{"formula": "triclinic Al1 Ba2 Se5 Y1", "sg": "No. 2", "case": "La at the Ba position (La_{Ba}), site 2i at 0.13 0.48 0.29, in the growth that favours it most", "xc": "r2SCAN+rVV10 with HSE06 band edges", "ΔEf(q = +1) with the Fermi energy at the VBM [eV]": -1.68, "ΔEf(q = 0) with the Fermi energy at the VBM [eV]": 0.81}
{"formula": "MgCdTe2", "sg": "P3m1", "case": "Ni on Mg's site, in the growth that favours it most", "xc": "r2SCAN+rVV10 with HSE06 band edges", "ΔEf(q = +2) with the Fermi energy at the VBM [eV]": 1.53, "ΔEf(q = +1) with the Fermi energy at the VBM [eV]": 0.84, "ΔEf(q = 0) with the Fermi energy at the VBM [eV]": 0.96, "ΔEf(q = -1) with the Fermi energy at the VBM [eV]": 2.44, "ΔEf(q = -2) with the Fermi energy at the VBM [eV]": 5.17}
{"formula": "orthorhombic B1 Ba2 F1 N2", "sg": "No. 62", "case": "La at the Ba position (La_{Ba}), site 4c at 0.03 0.25 0.17, in the growth that favours it most", "xc": "r2SCAN with HSE06 band edges", "ΔEf(q = +1) with the Fermi energy at the VBM [eV]": -2.42}
{"formula": "cubic H6 Na2 Pt1", "sg": "No. 225", "case": "Li at an interstitial site (Li_{i}), in equilibrium with the phases into which the crystal would decompose", "xc": "r2SCAN with HSE06 band edges", "ΔEf(q = +1) with the Fermi energy at the VBM [eV]": -3.22, "ΔEf(q = 0) with the Fermi energy at the VBM [eV]": 1.17}
{"formula": "orthorhombic Mg2 O4 Si1", "sg": "No. 36", "case": "Li at the Mg position (Li_{Mg}), site 4a at 0 0.36 0.17, in the growth that favours it most", "xc": "r2SCAN with HSE06 band edges", "remark": "further charges may be stable", "ΔEf(q = +1) with the Fermi energy at the VBM [eV]": 1.82, "ΔEf(q = 0) with the Fermi energy at the VBM [eV]": 1.01, "ΔEf(q = -1) with the Fermi energy at the VBM [eV]": 2.51}
{"formula": "rhombohedral F6 Li1 Sb1", "sg": "No. 148", "case": "Mo at the Sb position (Mo_{Sb}), in the growth that favours it most", "xc": "r2SCAN with HSE06 band edges", "ΔEf(q = +1) with the Fermi energy at the VBM [eV]": -4.15, "ΔEf(q = -1) with the Fermi energy at the VBM [eV]": 6.95}
{"formula": "orthorhombic Al2 Ca2 O9 Sn2", "sg": "No. 60", "case": "Ga at the Sn position (Ga_{Sn}), in the growth that favours it most", "xc": "r2SCAN with HSE06 band edges", "ΔEf(q = +2) with the Fermi energy at the VBM [eV]": 0.62, "ΔEf(q = 0) with the Fermi energy at the VBM [eV]": 1.57, "ΔEf(q = -1) with the Fermi energy at the VBM [eV]": 3.26}
{"formula": "monoclinic Cu3 In1 Te4 Ti1", "sg": "No. 11", "case": "Te vacancy (V_{Te}), site 2e at 0.53 0.25 0.53, in the growth that favours it most", "xc": "r2SCAN+rVV10 with HSE06 band edges", "remark": "By its imaginary polar vibration the perfect crystal would distort at 0 K, and these numbers are for the undistorted form", "ΔEf(q = +1) with the Fermi energy at the VBM [eV]": 1.05, "ΔEf(q = 0) with the Fermi energy at the VBM [eV]": 1.87, "ΔEf(q = -2) with the Fermi energy at the VBM [eV]": 4.08}
{"formula": "triclinic Cs3 Li1 O16 Ti7", "sg": "No. 1", "case": "Cs self-interstitial (Cs_{i}), in the growth that favours it most", "xc": "r2SCAN with HSE06 band edges", "remark": "further charges may be stable", "ΔEf(q = +1) with the Fermi energy at the VBM [eV]": -2.11, "ΔEf(q = 0) with the Fermi energy at the VBM [eV]": 1.71}
{"formula": "monoclinic O4 Sc1 Y1", "sg": "No. 8", "case": "S at the O position (S_{O}), site 2a at 0.78 0 0.66, in equilibrium with the phases into which the crystal would decompose", "xc": "r2SCAN with HSE06 band edges", "ΔEf(q = +4) with the Fermi energy at the VBM [eV]": 2.78, "ΔEf(q = +3) with the Fermi energy at the VBM [eV]": 3.86, "ΔEf(q = +1) with the Fermi energy at the VBM [eV]": 7.96, "ΔEf(q = 0) with the Fermi energy at the VBM [eV]": 9.23}
{"formula": "zinc-blende ZnO", "case": "Tm at the Zn position (Tm_{Zn}), in the growth that favours it most", "xc": "r2SCAN with HSE06 band edges", "remark": "further charges may be stable", "ΔEf(q = +1) with the Fermi energy at the VBM [eV]": -1.25, "ΔEf(q = 0) with the Fermi energy at the VBM [eV]": 1.12}
{"formula": "cubic Ba1 F8 Sr3", "sg": "No. 221", "case": "Y at the Sr position (Y_{Sr}), in the growth that favours it most", "xc": "r2SCAN with HSE06 band edges", "remark": "further charges may be stable", "ΔEf(q = +1) with the Fermi energy at the VBM [eV]": -6.94}
{"formula": "rutile (TiO2)", "case": "O self-interstitial (O_{i}), in the growth that favours it most", "xc": "r2SCAN with HSE06 band edges", "remark": "further charges may be stable", "ΔEf(q = 0) with the Fermi energy at the VBM [eV]": 3.24, "ΔEf(q = -2) with the Fermi energy at the VBM [eV]": 6.72}
{"formula": "cubic Dy2 O3", "sg": "No. 206", "case": "Sb at the Dy position (Sb_{Dy}), site 8a at 0 0 0, in the growth that favours it most", "xc": "r2SCAN with HSE06 band edges", "ΔEf(q = +2) with the Fermi energy at the VBM [eV]": -4.83, "ΔEf(q = -1) with the Fermi energy at the VBM [eV]": 6.13, "ΔEf(q = -2) with the Fermi energy at the VBM [eV]": 10.49}
{"formula": "Sn7GeO16", "sg": "Immm", "case": "Ge vacancy, in the growth that favours it most", "xc": "r2SCAN with HSE06 band edges", "ΔEf(q = -4) with the Fermi energy at the VBM [eV]": 17.16}
{"formula": "monoclinic Al2 Ga1 Sb3", "sg": "No. 9", "case": "O at the Sb position (O_{Sb}), site 4a at 0.12 0.25 0.88, in the growth that favours it most", "xc": "r2SCAN+rVV10 with HSE06 band edges", "remark": "further charges may be stable", "ΔEf(q = +1) with the Fermi energy at the VBM [eV]": 2.73, "ΔEf(q = 0) with the Fermi energy at the VBM [eV]": 3.33, "ΔEf(q = -1) with the Fermi energy at the VBM [eV]": 3.75, "ΔEf(q = -2) with the Fermi energy at the VBM [eV]": 5.16, "ΔEf(q = -3) with the Fermi energy at the VBM [eV]": 6.34}
{"formula": "monoclinic Sb1 Sc1 Se3", "sg": "No. 11", "case": "Se vacancy (V_{Se}), site 2e at 0.4 0.25 0.16, in the growth that favours it most", "xc": "r2SCAN+rVV10 with HSE06 band edges", "remark": "further charges may be stable", "ΔEf(q = 0) with the Fermi energy at the VBM [eV]": 1.75}
{"formula": "Cu2BeSiSe4", "sg": "I-42m", "case": "Se vacancy, in the growth that favours it most", "xc": "r2SCAN with HSE06 band edges", "ΔEf(q = 0) with the Fermi energy at the VBM [eV]": 2.03, "ΔEf(q = -2) with the Fermi energy at the VBM [eV]": 4.32}
{"formula": "Ruddlesden-Popper SrLa2Al2O7", "case": "N at the O position (N_{O}), site 4e at 0 0 0.3, in the growth that favours it most", "xc": "r2SCAN with HSE06 band edges", "remark": "further charges may be stable", "ΔEf(q = +3) with the Fermi energy at the VBM [eV]": -1.26, "ΔEf(q = 0) with the Fermi energy at the VBM [eV]": 1.81, "ΔEf(q = -1) with the Fermi energy at the VBM [eV]": 3.70}
{"formula": "orthorhombic Ba3 S4 Sn1 Te1", "sg": "No. 63", "case": "F at the S position (F_{S}), site 8f at 0 0.11 0.55, in the growth that favours it most", "xc": "r2SCAN+rVV10 with HSE06 band edges", "ΔEf(q = +1) with the Fermi energy at the VBM [eV]": 0.17, "ΔEf(q = 0) with the Fermi energy at the VBM [eV]": 1.58, "ΔEf(q = -1) with the Fermi energy at the VBM [eV]": 2.46}
{"formula": "triclinic B2 Cd2 O5", "sg": "No. 2", "case": "Cd vacancy (V_{Cd}), site 2i at 0.23 0.35 0.09, in the growth that favours it most", "xc": "r2SCAN with HSE06 band edges", "remark": "further charges may be stable", "ΔEf(q = +2) with the Fermi energy at the VBM [eV]": 4.12, "ΔEf(q = 0) with the Fermi energy at the VBM [eV]": 4.65, "ΔEf(q = -1) with the Fermi energy at the VBM [eV]": 5.28, "ΔEf(q = -2) with the Fermi energy at the VBM [eV]": 7.25}
{"formula": "triclinic Bi2 La4 O9", "sg": "No. 1", "case": "La vacancy (V_{La}), site 1a at 0.05 0.68 0.36, in the growth that favours it most", "xc": "r2SCAN with HSE06 band edges", "remark": "further charges may be stable", "ΔEf(q = 0) with the Fermi energy at the VBM [eV]": 1.46, "ΔEf(q = -1) with the Fermi energy at the VBM [eV]": 2.90, "ΔEf(q = -3) with the Fermi energy at the VBM [eV]": 5.80}
{"formula": "tetragonal BiOCl", "sg": "P4/nmm", "case": "Se on Cl's site, in the growth that favours it most", "xc": "r2SCAN+rVV10 with HSE06 band edges", "ΔEf(q = +3) with the Fermi energy at the VBM [eV]": -1.26, "ΔEf(q = +2) with the Fermi energy at the VBM [eV]": -0.70, "ΔEf(q = 0) with the Fermi energy at the VBM [eV]": 1.25, "ΔEf(q = -1) with the Fermi energy at the VBM [eV]": 2.64}
{"formula": "monoclinic Cd1 Mg1 O2", "sg": "No. 8", "case": "Cl at the O position (Cl_{O}), site 2a at 0.31 0 0.46, in the growth that favours it most", "xc": "r2SCAN with HSE06 band edges", "remark": "further charges may be stable", "ΔEf(q = +1) with the Fermi energy at the VBM [eV]": -1.43}
{"formula": "trigonal In2 O9 Sc4", "sg": "No. 165", "case": "F at the O position (F_{O}), site 6f at 0.31 0 0.25, in the growth that favours it most", "xc": "r2SCAN with HSE06 band edges", "ΔEf(q = +1) with the Fermi energy at the VBM [eV]": -2.83, "ΔEf(q = -1) with the Fermi energy at the VBM [eV]": 6.88}
{"formula": "tetragonal Al2S3", "case": "O at the S position (O_{S}), site 16h at 0 0.01 0.08, in the growth that favours it most", "xc": "r2SCAN with HSE06 band edges", "ΔEf(q = 0) with the Fermi energy at the VBM [eV]": 0.87}
{"formula": "rhombohedral F6 Li1 Ta1", "sg": "No. 148", "case": "Ta on the Li site (Ta_{Li}), in the growth that favours it most", "xc": "r2SCAN with HSE06 band edges", "ΔEf(q = +5) with the Fermi energy at the VBM [eV]": -19.52, "ΔEf(q = +4) with the Fermi energy at the VBM [eV]": -19.94, "ΔEf(q = +3) with the Fermi energy at the VBM [eV]": -15.71, "ΔEf(q = +2) with the Fermi energy at the VBM [eV]": -10.28, "ΔEf(q = +1) with the Fermi energy at the VBM [eV]": -3.70, "ΔEf(q = 0) with the Fermi energy at the VBM [eV]": 3.35}
{"formula": "Ba3MgTa2O9", "sg": "P-3m1", "case": "Fe on Mg's site, in the growth that favours it most", "xc": "r2SCAN with HSE06 band edges", "remark": "further charges may be stable", "ΔEf(q = -2) with the Fermi energy at the VBM [eV]": 9.50}
{"formula": "tetragonal Be5 Se2 Te3", "sg": "No. 119", "case": "Te on the Se site (Te_{Se}), in the growth that favours it most", "xc": "r2SCAN with HSE06 band edges", "ΔEf(q = 0) with the Fermi energy at the VBM [eV]": -0.05}
{"formula": "SrMgSbF", "sg": "P4/nmm", "case": "Nd on Sr's site, in the growth that favours it most", "xc": "r2SCAN with HSE06 band edges", "remark": "further charges may be stable", "ΔEf(q = +1) with the Fermi energy at the VBM [eV]": -0.40, "ΔEf(q = 0) with the Fermi energy at the VBM [eV]": 0.97}
{"formula": "monoclinic Hf2 S6 Ti1", "sg": "No. 12", "case": "vanadium at the Hf position, in the growth that favours it most", "xc": "r2SCAN+rVV10 with HSE06 band edges", "ΔEf(q = +1) with the Fermi energy at the VBM [eV]": 0.28, "ΔEf(q = 0) with the Fermi energy at the VBM [eV]": 0.66, "ΔEf(q = -1) with the Fermi energy at the VBM [eV]": 1.22}
{"formula": "K3AlP2", "sg": "P-1", "case": "Si on Al's site, site 2i at 0.34 0.61 0.99, in the growth that favours it most", "xc": "r2SCAN+rVV10 with HSE06 band edges", "remark": "further charges may be stable", "ΔEf(q = +1) with the Fermi energy at the VBM [eV]": -0.73, "ΔEf(q = 0) with the Fermi energy at the VBM [eV]": 0.55, "ΔEf(q = -1) with the Fermi energy at the VBM [eV]": 2.22}